Computed values

Task: estimate the HSE06 hybrid DFT result for the point defect $\mathrm{C_{N}}$ in glassy Al$_{50}$N$_{50}$ (remark: this method missed its lab check in oxides; a learned potential made the glass; only 2 of 6 sites gave a value).
Answer: SD of vertical charge transition level from E$_{VBM}$ across defect sites (q: 0 → +1) 0.30 eV

Task: estimate the HSE06 hybrid DFT result for marcasite lithium superoxide in Pnnm.
Answer: formation enthalpy -0.89 eV/atom

Q: What does r2SCAN meta-GGA give for PdRhNi$_{6}$ in P4/mmm?
A: The plasma energy is 6.12 eV, the rms band velocity at the Fermi level is 3.99 ×10⁵ m/s, the ρ·λ is 6.86 ×10⁻¹⁶ Ω m², the minimum plasma frequency is 5.95 eV, the max. plasma freq. is 6.20 eV and the figure of merit ρλ along the optimal transport axis is 6.43 ×10⁻¹⁶ Ω m².

Task: estimate the r2SCAN meta-GGA result for Pt$_{2}$W in I4/mmm (in the TaPt$_{2}$ lattice).
Answer: N(E) within ~0.2 eV of E$_{F}$ 0.571 states/eV per atom and average electron speed at the Fermi level 2.289 10⁵ m/s

Q: What does r2SCAN meta-GGA give for Sn$_{2}$AuSb in R3m?
A: The lattice parameter along the a axis is 4.224 Å, the c-axis lattice parameter is 20.55 Å, the volumetric mass density is 8.724 g cm⁻³ and the mean distance to the closest neighbouring atom is 2.903 Å.

Q: What does r2SCAN meta-GGA give for La6GaSi2 in Immm?
A: The bare intraband plasma frequency ħω_p is 1.59 eV, the minimum unscreened plasma energy over polarizations is 1.29 eV, the lowest volume plasmon energy E$_{p}$ is 12.29 eV, the −ε′/ε″ (633 nm) is 0.13, the opaque-surface solar absorptance α$_{sol}$ is 41 % and the visible light transmission (VLT) through a 10 nm film is 23 %.

Task: estimate the r2SCAN+rVV10 result for Pnnm Bi2O2S(110) on F-43m GaAs(100).
Answer: work of separation 0.62 J m⁻² and minimum atom–atom distance between film and substrate 1.87 Å

Task: estimate the r2SCAN meta-GGA result for OsKOF$_{4}$ in C2/m.
Answer: bulk modulus B 41 GPa